DFT results

According to r2SCAN+rVV10, As2Te in P-3m1 has a total moment μ_tot of 0.00 μB per formula unit.
At the r2SCAN+rVV10 level, SiAsS in C2/m shows a total moment μ_tot of 0.00 μB per formula unit.
At the DFT (PBE) level, CuNi in Pm-3m shows a total moment μ_tot of 0.18 μB per formula unit.
At the BEEF-vdW level, RhCuF6 in P-3 (remark: doubtful; another spin order may be lower) shows a total moment μ_tot of 0.67 μB per formula unit.
At the DFT (r2SCAN) level, PtZrGe in Pnma shows a total moment μ_tot of 0.00 μB per formula unit.
According to DFT (LDA), CuNiPt2 in P-6m2 (remark: another spin order may be lower) has a total moment μ_tot of 1.09 μB per formula unit.
At the r2SCAN+rVV10 level, PbLi3Te in R-3m shows a total moment μ_tot of 0.00 μB per formula unit.
At the r2SCAN+U level, MoBaO3 in P4/mmm shows a total moment μ_tot of 0.00 μB per formula unit.
At the DFT (PBEsol) level, RuNi2Co2 in R-3m (remark: not the ground state) shows a total moment μ_tot of 3.93 μB per formula unit.
At the r2SCAN+rVV10 level, RhCd24Hg7Te32 in P-43m shows a total moment μ_tot of 0.00 μB per formula unit.
At the DFT (r2SCAN) level, Al2Pt3Y2 in Pbam shows a total moment μ_tot of 0.00 μB per formula unit.
At the r2SCAN+U level, CrVO4-type TiPO4 shows a total moment μ_tot of 0.00 μB per formula unit.
At the DFT (PBEsol) level, ScSn2NbO6 in Imm2 shows a total moment μ_tot of 0.00 μB per formula unit.
According to DFT (r2SCAN), BiPbPo in P4/nmm has a total moment μ_tot of 0.00 μB per formula unit.
According to r2SCAN+rVV10, Ba2KP in R3m has a total moment μ_tot of 0.8 μB per formula unit.
At the DFT (r2SCAN) level, Mn5SbO8 in R-3m (remark: another spin order may be lower) shows a total moment μ_tot of 4.00 μB per formula unit.
According to r2SCAN+rVV10, Al13SbP10S3 in P3 has a total moment μ_tot of 0.00 μB per formula unit.
According to r2SCAN+rVV10, NpGa2InCl6 in R3 has a total moment μ_tot of 4.0 μB per formula unit.
At the hybrid DFT (HSE06) level, InZnCo4Mn2 in P4/mmm (remark: another spin order may be lower) shows a total moment μ_tot of 14.10 μB per formula unit.
According to hybrid DFT (HSE06), PdCo3Ni2 in P-6m2 (remark: doubtful: the run may have ended in a false, metastable or unconverged electronic or spin state; another spin order may be lower) has a total moment μ_tot of 7.54 μB per formula unit.
According to r2SCAN+U, GaFe2BiO6 in C2/c has a total moment μ_tot of 0.00 μB per formula unit.
At the r2SCAN+rVV10 level, Rb2CrCl4 in P42/mnm shows a total moment μ_tot of 0.00 μB per formula unit.
According to r2SCAN+U, MnSbO4 in Pbcn has a total moment μ_tot of 4.00 μB per formula unit.
According to DFT (r2SCAN), CdPdIn2Te4 in I-42m has a total moment μ_tot of 0.00 μB per formula unit.